According to r2SCAN, a neutral Se vacancy in AgZn2AlSe4 in I-42m (Se-rich) has a formation energy before relaxation of 4.44 eV and a change in net magnetic moment of 0.0 μB. At the r2SCAN with HSE06 band edges level, a Mn_Ir center in BiGaIr₂S₆ in No. 11 (site 2e at 0.25 0.25 0.75) (remark: further charges may be stable) shows a free-to-bound emission linewidth at 300 K (electron capture in charge state 0) of 0.29 eV. According to PBEsol, Si2Se3S in Fmm2 has a near-Fermi-level density of states (DOS, window half-width ≈ 0.2 eV) of 0.331 states/eV per atom. At the r2SCAN level, SbSc₂Te in No. 123 shows a calculated electronic band gap of 0.0 eV.